- CdZnGe₂P₄(100) slab [No. 82]: r²SCAN r²SCAN adsorption energy E_ads of molecularly adsorbed H₂ -0.05 eV